A (100) film of Pd2GaSb (about 7 Å thick (on the ordered crystal's own axes), with As for the outermost Sb) was studied in GGA-PBEsol, where its electronic density of states near the Fermi level (within about 0.2 eV) equals 0.490 states/eV per atom.